Simulation summary

At the a learned potential level, amorphous La0.64Si0.36OxNy (N/(N+O) = 0.13) shows a density of 5.224 g/cm³, a number density of 65.462 atoms/nm³ and a mean coordination of the cations of 5.985.
At the DFT (PBEsol) level, SbNO (space group I212121) (remark: without LO-TO splitting) shows a highest zone-center phonon frequency of 827 cm-1.
At the DFT (r2SCAN) level, orthorhombic Al3 Ca4 Pd1 (space group Pmm2, No. 25) shows an absorption of a small sphere in water (400 to 700 nm) of 35 μm²/μm³ and an absorption of a small sphere in water (700 to 1350 nm) of 6.1 μm²/μm³.
According to HSE06+D3, Mo4S6TeSe (space group P1) has a density of 5.719 g/cm³, a mean distance to the nearest neighbour of 2.415 Å, a lattice constant a of 6.373 Å, a lattice constant b of 6.373 Å, a lattice constant c of 6.702 Å and a mean distance from Te to its 3 nearest neighbours of 2.679 Å.
At the r2SCAN + spin-orbit coupling level, tetragonal Fe2 Hf3 Ru1 (space group P4/mmm, No. 123) shows an orbital moments (spins along c, Fe) of 0.013 μB.
At the r2SCAN shifted to the HSE06 gap level, rhombohedral ordered Cs0.5K0.5ClO4 (space group R-3m, No. 166) shows an onset of direct absorption at 1 per μm of 8.91 eV, a calculated onset above band gap of 1.03 eV, an onset of direct absorption at 10 per μm of 9.12 eV, a direct absorption at 589 nm of 0.00 per μm and an efficiency of an ideal solar cell 0.5 μm thick by direct absorption of 0.0 %.
According to HSE06 + spin-orbit coupling, holes in kyanite (Al2SiO5) (space group P-1) has a highest power factor over relaxation time (300 K) of 12 ×10¹⁰ W/(m K² s), a highest power factor over relaxation time (600 K) of 19 ×10¹⁰ W/(m K² s) and a highest power factor over relaxation time (900 K) of 22 ×10¹⁰ W/(m K² s).
At the r2SCAN+rVV10 level, triclinic C16H10BrNO2 (space group P-1, No. 2) shows an energy above hull of 277 meV/atom, a cohesive energy of 5.37 eV/atom and a density of 1.70 g/cm³.
At the a calculation of effective masses (r2SCAN on HSE06's structure, without spin-orbit coupling) level, orthorhombic Ge1 O8 Ti3 (space group C222, No. 21) shows a density-of-states mass of the electrons of 1.81 mₑ, a density-of-states mass of the holes of 5.75 mₑ, a mean hole mass of 3.27 mₑ, an electrons' least distance to the next band, among the states near their edge of 0.37 eV, an electron mass in the lightest direction of 0.71 mₑ and an electron mass in the heaviest direction of 20.99 mₑ.
At the DFT (r2SCAN) level, CoNiPd6 (space group P4/mmm) shows an absorption of a small sphere in water (400 to 700 nm) of 15 μm²/μm³ and an absorption of a small sphere in water (700 to 1350 nm) of 3.3 μm²/μm³.
According to DFT (r2SCAN), tetragonal Au1 Ga4 Ir3 La2 (space group P-4m2, No. 115) has a bulk modulus of 133 GPa.
According to DFT (r2SCAN), triclinic ordered Na1.5Li0.5NpO3 (space group P-1, No. 2) has a sizes of spin moments (with spin-orbit coupling, Np) of 2.45 μB.
According to DFT (r2SCAN), rhombohedral Ba1 Cr6 S8 (space group R-3, No. 148) has a mean Bader charge (Ba) of 1.55 e, a mean Bader charge (Cr) of 1.20 e and a mean Bader charge (S) of -1.09 e.
According to DFT (r2SCAN), rhombohedral F6 Pd1 Pt1 (space group R-3, No. 148) has a gap slope with pressure of 3.6 meV/GPa, a calculated gap slope with log volume of -0.15 eV, a calculated least direct gap slope with log volume of -1.80 eV, a log moment slope with log volume of 0.01 and a hydrostatic bulk modulus of 41.9 GPa.
According to hybrid DFT (HSE06), tetragonal Ba2 O4 Pt1 (space group I41/acd, No. 142) has a calculated least direct gap of 1.13 eV, a calculated band gap with spin-orbit coupling of 1.15 eV and a calculated least direct gap with spin-orbit coupling of 1.15 eV.
According to r2SCAN + spin-orbit coupling, orthorhombic Ag3 Br2 I1 (space group Imm2, No. 44) has a valence split off energy of 0.31 eV, a valence spin splitting of 6 meV, a valence spin splitting coefficient α of 0.25 eV Å and a conduction spin splitting of 0.00 meV.
According to r2SCAN+rVV10, orthorhombic Ge1 Te4 V1 (space group Cmc21, No. 36) has a bulk over shear modulus of 1.41, a longitudinal sound speed of 2.96 km/s, a transverse sound speed of 1.79 km/s, a mean sound speed of 1.98 km/s, a Debye temperature of 194 K and a minimum lattice thermal conductivity of 0.40 W/(m K).
According to DFT (r2SCAN), monoclinic Au6 Ga2 Sn1 (space group C2/m, No. 12) has an electrons per atom (filled shells, Sn 5s) of 1.6, a band centre from the Fermi level (filled shells, Sn 5s) of -7.48 eV, an electrons per atom (filled shells, Sn 5p) of 2.8 and a band centre from the Fermi level (filled shells, Sn 5p) of -3.97 eV.
According to r2SCAN+rVV10, monoclinic Cs3 Nd2 Sc1 Te6 (space group C2/m, No. 12) has an electron mass (at 2° from a) of 0.47 m_e, an electron mass (along b) of 0.48 m_e and an electron mass (at 2° from the normal to the ab plane) of 0.74 m_e.
According to DFT (r2SCAN), orthorhombic Ge5 Pb3 (space group Pmm2, No. 25) has a volume of 29 Å³/atom.
At the r2SCAN + spin-orbit coupling level, electrons in rhombohedral Al7 S10 (space group R32, No. 155) shows a Seebeck coefficient at 600 K (doping 1e+18 per cm³) of -641 μV/K, a Seebeck coefficient at 600 K (doping 1e+19 per cm³) of -443 μV/K, a Seebeck coefficient at 600 K (doping 1e+20 per cm³) of -247 μV/K and a Seebeck coefficient at 600 K (doping 1e+21 per cm³) of -64 μV/K.
At the DFT (PBEsol) level, rhombohedral Ba1 Bi2 O6 Zr1 (space group R-3, No. 148) shows a static dielectric constant of 48.
According to TASK, rhombohedral Cl6 Sn1 Zn1 (space group R-3, No. 148) (+3% biaxial strain parallel to (0001), zero out-of-plane strain) has a calculated smallest direct gap of 2.920 eV.
At the r2SCAN with HSE06 band edges level, Sn on Bi's site in Ba2BiTaO6 (space group C2/m) (in the growth that favours it most) (remark: The perfect crystal gains by a distortion that a defect or a carrier set off in another calculation, so it is probably unstable at 0 K, and these numbers are for the undistorted form) shows a formation energy with Fermi level at valence band top (charge +1) of -1.24 eV and a formation energy with Fermi level at valence band top (charge -1) of 3.86 eV.
At the DFT (r2SCAN) level, orthorhombic Al1 Cu1 (space group Pmmn, No. 59) shows a quadrupole coupling size (Al) of 3.88 MHz and a highest NQR line (Al) of 1.11 MHz.
According to hybrid DFT (HSE06), rhombohedral Ga2 Ni1 O6 Sn1 (space group R3, No. 146) has a sizes of the largest moments within atomic spheres (Ni) of 1.72 μB.
According to DFT (r2SCAN), a sheet of Al1 B3 N2 P2 (remark: doubtful) has an ionization energy of 5.5 eV.
According to DFT (r2SCAN), tetragonal Al1 Ru5 Sc4 (space group P4/mmm, No. 123) has an elastic constant (C11) of 266 GPa, an elastic constant (C12) of 105 GPa, an elastic constant (C13) of 103 GPa, an elastic constant (C33) of 283 GPa, an elastic constant (C44) of 55.9 GPa and an elastic constant (C66) of 55.4 GPa.
According to hybrid DFT (HSE06), Ga_{Ge} in rhombohedral Al6 Ge5 (space group R-3c, No. 167) (crystallographic site 18e, x/a = 0.35, y/b = 0, z/c = 0.25) has a transition level above valence band (0/-1) of 0.00 eV and a transition level below conduction band (0/-1) of 0.83 eV.
According to r2SCAN with HSE06 band edges, Li on Zn's site in MgZn3O4 (space group Pmn21) (site 4b at 0.25 0.33 0.5, in the growth that favours it most) (remark: further charges may be stable) has a formation energy with Fermi level at valence band top (charge +1) of 2.40 eV, a formation energy with Fermi level at valence band top (charge 0) of 1.63 eV and a formation energy with Fermi level at valence band top (charge -1) of 2.44 eV.
At the DFT (r2SCAN) level, tetragonal Au1 Ga1 S2 (space group I-42d, No. 122) (lattice fixed to that of AgGaS2) shows a mean electron effective mass of 0.07 m_e.
According to SevenNet-l3i5 (machine-learned potential), monoclinic Cu2 O6 Rb1 Sc3 (space group C2/m, No. 12) has an elastic Debye temperature of 354.1 K.